Computed values

We ran HSE06 on Re on Mo's site next to a vacancy of S in 2H-MoS2 (P63/mmc) and found that its net spin moment at charge +1 is 0 μ_B, its net spin moment at charge 0 is 1 μ_B and its net spin moment at charge -1 is 2 μ_B.
When a substitutional Al impurity adjacent to a substitutional N impurity in germanium is calculated with HSE06, the net spin moment at charge 0 is 0 μ_B and the net spin moment at charge -2 is 0 μ_B.
When Al substituting for Si adjacent to Zr substituting for Si in low quartz (silicon dioxide) is calculated with HSE06 (remark: the host may rearrange around Al_Si–Zr_Si(+1)), the net spin moment at charge +1 is 2 μ_B.
We ran HSE06 on Ca substituting for Hf adjacent to Lu substituting for Hf in monoclinic hafnia (No. 14) (remark: the host may rearrange around Ca_Hf–Lu_Hf(+1)) and found that its net spin moment at charge +1 is 2 μ_B.
When Ca substituting for Zr adjacent to Si substituting for Zr in monoclinic zirconium dioxide is calculated with HSE06 (remark: the host may rearrange around Ca_Zr–Si_Zr(0)), the net spin moment at charge 0 is 0 μ_B.
We ran HSE06 on Y on Zr's site next to Y on Zr's site in HfZrO4 (Pc) (an ordered alloy) (remark: the host may rearrange around Y_Zr–Y_Zr(+1)) and found that its net spin moment at charge +1 is 1 μ_B.
We ran HSE06 on As on N's site next to interstitial N in wurtzite GaN (P63mc) (remark: As_N–N_i(+3) has rearranged away from the named sites) and found that its net spin moment at charge +3 is 0 μ_B.
We ran HSE06 on Ge substituting for In adjacent to N substituting for O in c-indium(III) oxide (remark: the host may rearrange around Ge_In–N_O(+5); Ge_In–N_O(+5) may not be converged) and found that its net spin moment at charge +5 is 1 μ_B.
We ran HSE06 on Al substituting for Sn adjacent to In substituting for Sn in rutile stannic oxide (remark: Al_Sn–In_Sn(+2) can rearrange into a lower defect; the host may rearrange around Al_Sn–In_Sn(+2)) and found that its net spin moment at charge +2 is 2 μ_B.
When F on O's site next to interstitial O in cubic Y2O3 (Ia-3) is calculated with HSE06 (remark: the host may rearrange around F_O–O_i(+2)), the net spin moment at charge +2 is 1 μ_B.
We ran HSE06 on C substituting for N adjacent to P substituting for Si in sinoite (disilicon dinitride oxide) and found that its net spin moment at charge +1 is 1 μ_B, its net spin moment at charge 0 is 0 μ_B and its net spin moment at charge -2 is 0 μ_B.
When a N-on-B antisite adjacent to a B vacancy defect in h-boron nitride is calculated with HSE06 (remark: another spin is within 0.1 eV), the net spin moment at charge -1 is 0 μ_B.